Calculated properties

At the DFT (r2SCAN) level, CaNi2Ge2 [I4/mmm, tetragonal] shows a cell volume V of 163.4 Å³ and a number of formula units Z of 2.
According to DFT (r2SCAN), Zr2TiIr3BiSb2 [I-4m2, tetragonal] has a unit-cell volume (18 atoms) of 376.9 Å³.
At the PET-OMAD-S (machine-learned potential) level, zinc-blende copper(II) oxide shows a conventional cell volume of 88.09 Å³, a number of formula units Z of 4 and a volume per atom of 11.01 Å³.
At the r2SCAN+rVV10 level, Si3PS [C2/m] shows a cell volume V (Z = 4) of 420.2 Å³.
According to MACE-MPA-0 (machine-learned potential), In2CTe [R3m, rhombohedral] has a unit cell volume (hexagonal axes) of 301.9 Å³, a number of formula units Z of 3 and a volume per atom of 25.16 Å³.
At the DFT (r2SCAN) level, antiperovskite Sc3InN [Pm-3m, cubic] shows a cell volume V (5 atoms) of 88.40 Å³.
At the DFT (r2SCAN) level, CuAlTe2 (copper aluminum telluride) [Pna2_1, orthorhombic] shows a unit cell volume of 438.6 Å³, a number of atoms in the cell of 16 and a volume per atom of 27.41 Å³.
At the DFT (r2SCAN) level, Pt3Tl2P [P6/mmm] shows a unit cell volume of 249.0 Å³ and a number of formula units Z of 2.
According to vdW-DF-cx, TaTe4 [P4/mcc] has a unit cell volume (10 atoms) of 291.5 Å³.
According to hybrid DFT (HSE06), V3GaO6 [R3] has a conventional cell volume (hexagonal axes) of 300.4 Å³, a number of formula units Z of 3 and a volume per atom of 10.01 Å³.
At the DFT-PBEsol level, IrCu [P-6m2, hexagonal] shows a volume of the unit cell of 26.12 Å³ and a number of atoms in the cell of 2.
At the HSE06+D3 level, Li9NS3 [Pm-3m] shows a cell volume of 150.2 Å³ and a number of atoms in the cell of 13.
According to r2SCAN+rVV10, chalcopyrite CdSiSb2 has a unit cell volume (16 atoms) of 478.4 Å³.
At the DFT (r2SCAN) level, La6Rh2Ag [P-31m, trigonal] shows a unit-cell volume (9 atoms) of 319.0 Å³.
At the HSE06+D3(BJ) level, InPS3 [Cmc21] shows a unit-cell volume of 395.8 Å³ and a number of formula units Z of 4.
At the r2SCAN+rVV10 level, CaMgSe2 [R-3m] shows a cell volume (hexagonal axes, Z = 3) of 275.4 Å³ and a volume per atom of 22.95 Å³.
According to DFT (r2SCAN), K2CeNpN4 [P2/m, monoclinic] has a unit cell volume (Z = 1) of 138.3 Å³.
At the hybrid DFT (HSE06) level, MgAg2GeTe4 [C2, monoclinic] shows a volume of the unit cell (Z = 2) of 512.5 Å³.
At the DFT (r2SCAN) level, Fe4As3P2S3 [P1, triclinic] shows a unit cell volume of 168.7 Å³ and a number of formula units Z of 1.
At the DFT (r2SCAN) level, Ir4Sb4TeS3 [R3, rhombohedral] shows a unit cell volume (hexagonal axes) of 709.1 Å³ and a number of formula units Z of 3.
At the DFT (r2SCAN) level, Ti3Ir [Fm-3m] shows a unit cell volume (16 atoms) of 250.1 Å³.
At the SevenNet-0 (machine-learned potential) level, CoGe [Pm-3m] shows a volume of the unit cell (Z = 1) of 24.78 Å³ and a volume per atom of 12.39 Å³.
According to DFT (LDA), SbAlP2 [P-4m2, tetragonal] has a volume of the unit cell (Z = 1) of 95.89 Å³.
At the DFT (r2SCAN) level, RbKCd2As2 [C2/m, monoclinic] shows a unit cell volume of 372.4 Å³, a number of formula units Z of 2 and a volume per atom of 31.03 Å³.